RbCu₂I₃ [No. 63] was studied in r2SCAN+rVV10 shifted to the HSE06 gap, where its direct optical absorption onset E_onset at 1 μm⁻¹ equals 3.78 eV, its theoretical absorption onset relative to the band gap equals 0.18 eV, its direct optical absorption onset E_onset at 10 μm⁻¹ equals 4.43 eV, its direct absorption coefficient at 589 nm equals 0.00 per μm and its η_max of an ideal 0.5 μm thick solar cell (direct transitions only) equals 0.5 %.
Within r2SCAN+rVV10 shifted to the HSE06 gap, Li₂PoBr₆ [No. 162] is found to have a direct optical absorption onset E_onset at 1 μm⁻¹ of 3.49 eV, a theoretical absorption onset relative to the band gap of 0.02 eV, a direct optical absorption onset E_onset at 10 μm⁻¹ of 3.62 eV, a direct absorption coefficient at 589 nm of 0.00 per μm and a η_max of an ideal 0.5 μm thick solar cell (direct transitions only) of 1.3 %.